DFT results

| Crystal | Space group | Functional | Result |
|---|---|---|---|
| Li4Si2S5O | Cm | r2SCAN meta-GGA | conventional cell volume 422.9 Å³; number of formula units Z 2; volume per atom 17.62 Å³ |
| trigonal Ga4N3P | P3m1, No. 156 | r2SCAN meta-GGA | conventional cell volume 106.6 Å³; number of formula units Z 1 |
| monoclinic Ga3Au8Sr3 | C2/m, No. 12 | r2SCAN meta-GGA | conventional cell volume 605.9 Å³; number of atoms in the cell 28; volume per atom 21.64 Å³ |
| orthorhombic Sn2GePb | I212121, No. 24 | PET-OMat-S (machine-learned potential) | conventional cell volume 561.0 Å³; number of atoms in the cell 16; volume per atom 35.06 Å³ |
| AcGe2 | P6/mmm | r2SCAN+rVV10 | conventional cell volume 78.06 Å³; number of formula units Z 1 |
| tetragonal Ga2ZnIr4Mg | P4/mmm, No. 123 | r2SCAN meta-GGA | conventional cell volume 110.6 Å³; number of formula units Z 1 |
| C3H8N2O6Zn | P212121 | r2SCAN+rVV10 | conventional cell volume 788.0 Å³; number of formula units Z 4 |
| tetragonal Pb2OS | P4/nmm, No. 129 | HSE06+D3 | conventional cell volume (Z = 2) 185.5 Å³ |
| rhombohedral VAg6F12 | R-3, No. 148 | r2SCAN meta-GGA | conventional cell volume (hexagonal axes) 852.1 Å³; number of formula units Z 3 |
| orthorhombic TlK2PO4 | Imm2, No. 44 | HSE06 hybrid DFT | conventional cell volume (Z = 2) 284.0 Å³; volume per atom 17.75 Å³ |
| K3SmGa3B12S12I | P6322 | r2SCAN+rVV10 | conventional cell volume 1322 Å³; number of atoms in the cell 64 |
| Ca2ZrTiO6 | I4/m | rigid-ion Morse (force field) | conventional cell volume 245.6 Å³; number of atoms in the cell 20 |
| cubic CuRhAs | F-43m, No. 216 | PET-OMat-S (machine-learned potential) | conventional cell volume (Z = 4) 187.4 Å³; volume per atom 15.61 Å³ |
| monoclinic W6Mo | C2/m, No. 12 | DFT (PBEsol) | conventional cell volume (Z = 2) 218.8 Å³; volume per atom 15.63 Å³ |
| orthorhombic Zr2TiO6 | Immm, No. 71 | r2SCAN meta-GGA | conventional cell volume 187.2 Å³; number of formula units Z 2 |
| monoclinic Be8GeSi8Sb15 | C2, No. 5 | HSEsol | conventional cell volume (Z = 2) 1503 Å³ |